Rb2Pb2Te2S (C2/m) by r²SCAN+rVV10 -> Bader volume averaged over Rb sites 31.1 Å3, Bader volume averaged over Pb sites 34.4 Å3, Bader volume averaged over Te sites 55.4 Å3, Bader volume averaged over S sites 37.6 Å3
ZrMnAl2 (Cmcm) by r2SCAN -> real relative permittivity (n² − k²) at 633 nm 1.8, ε2 at 633 nm 23
Sc3Te2S2 (C2/m) by HSE06 (remark: doubtful: it includes the strain energy of another functional's geometry) -> E_form -1.8 eV per atom
K3Tl2PaSe6 (C2/m) by r²SCAN+rVV10 -> interband imaginary permittivity ε″ at 0.5 eV 8.9, interband imaginary permittivity ε″ at 0.75 eV 0.52, interband imaginary permittivity ε″ at 1 eV 0.82, interband imaginary permittivity ε″ at 1.25 eV 2.7, interband imaginary permittivity ε″ at 1.5 eV 3.5, interband imaginary permittivity ε″ at 2 eV 4.5